We ran SCAN+rVV10 on Ta2CrSi2C5 (P3m1) (remark: another spin order may be lower) and found that its total magnetic moment is 1.72 μB per formula unit.

We ran r²SCAN on Sc$_{2}$CoP (Amm2, no. 38) and found that its total magnetic moment is 0.00 μB per formula unit.

When UNpO$_{2}$F$_{4}$ (Pmc2$_{1}$, no. 26) is calculated with r2SCAN+rVV10, the total magnetic moment is 5.00 μB per formula unit.

When antiperovskite Co3MgC (Pm-3m) is calculated with HSE06 (remark: other calculations of this phase find no net moment), the total magnetic moment is 5.22 μB per formula unit.

When Li$_{6}$NiCl$_{8}$ (Fm-3m, no. 225) is calculated with LDA (remark: other calculations of this phase find no net moment), the total magnetic moment is 2.00 μB per formula unit.

When PrFeGe$_{2}$ (Cmcm, no. 63) is calculated with r²SCAN (remark: another spin order may be lower), the total magnetic moment is 5.14 μB per formula unit.

We ran HSE06 on Mg$_{3}$Ru$_{2}$Ag (P4/mmm, no. 123) (remark: another spin order may be lower) and found that its total magnetic moment is 1.90 μB per formula unit.

We ran r²SCAN on CuPu$_{3}$S$_{6}$ (Cmc2$_{1}$, no. 36) and found that its total magnetic moment is 13.0 μB per formula unit.

We ran r²SCAN on half-Heusler TiPtSn and found that its total magnetic moment is 0.00 μB per formula unit.

When AlNbCo$_{6}$ (P4/mmm, no. 123) is calculated with LDA (remark: another spin order may be lower), the total magnetic moment is 1.17 μB per formula unit.

When NbInAl2 (I4/mmm) is calculated with PBEsol, the total magnetic moment is 0.00 μB per formula unit.

When LiFe6PtN2 (Immm) is calculated with r²SCAN, the total magnetic moment is 16.80 μB per formula unit.

We ran PBEsol on EuZn$_{2}$PAs (P3m1, no. 156) (remark: another spin order may be lower) and found that its total magnetic moment is 6.99 μB per formula unit.

We ran PBEsol on MnGaO3 (P63/mmc) (remark: another spin order may be lower) and found that its total magnetic moment is 4.0 μB per formula unit.

When FeRuIr$_{6}$ (Cmmm, no. 65) is calculated with mBEEF (remark: not the ground state), the total magnetic moment is 3.54 μB per formula unit.

We ran HSE06 on YFe$_{3}$ (R-3m, no. 166) and found that its total magnetic moment is 7.45 μB per formula unit.

We ran r²SCAN on V$_{12}$Ni (R-3m, no. 166) and found that its total magnetic moment is 1.2 μB per formula unit.

When RbScF$_{4}$ (Cmcm, no. 63) is calculated with r²SCAN, the total magnetic moment is 0.00 μB per formula unit.

We ran vdW-DF3-opt2 on Cs$_{2}$AgCd (R3m, no. 160) and found that its total magnetic moment is 0.00 μB per formula unit.

When La$_{7}$InAl$_{7}$TiO$_{24}$ (P1, no. 1) is calculated with r2SCANh (remark: the magnetic order is undecided), the total magnetic moment is 1.00 μB per formula unit.

When alpha-trigermanium tetranitride is calculated with HSE06, the total magnetic moment is 0.00 μB per formula unit.

When PtFe15 (Pm-3m) is calculated with r²SCAN, the total magnetic moment is 39.47 μB per formula unit.

When Mg$_{6}$Ni$_{16}$Ge$_{7}$ (Fm-3m, no. 225) is calculated with PBE, the total magnetic moment is 0.00 μB per formula unit.

We ran HSE06 on Cs2Na2Tc2O3(PO4)2 (P-1) and found that its total magnetic moment is 0.00 μB per formula unit.

When CsTlFe2I8 (P-3) is calculated with r2SCAN+U+rVV10, the total magnetic moment is 0.00 μB per formula unit.

When heazlewoodite (nickel subsulphide) is calculated with revTPSS, the total magnetic moment is 0.00 μB per formula unit.

When AgAl$_{2}$ (Fm-3m, no. 225) is calculated with r²SCAN, the total magnetic moment is 0.00 μB per formula unit.

When LiMg$_{2}$Rh$_{2}$Sb (Amm2, no. 38) is calculated with r²SCAN, the total magnetic moment is 0.59 μB per formula unit.

We ran r²SCAN on KBaZrNbO6 (F-43m) and found that its total magnetic moment is 0.00 μB per formula unit.

We ran MS-B86bl on Co5Al4Ge (P4/mmm) (remark: other calculations of this phase find no net moment) and found that its total magnetic moment is 1.75 μB per formula unit.

We ran r²SCAN on NiPt(CN)6 (Fm-3m) and found that its total magnetic moment is 0.00 μB per formula unit.

When PbTcF$_{6}$ (C2/m, no. 12) is calculated with r²SCAN, the total magnetic moment is 0.00 μB per formula unit.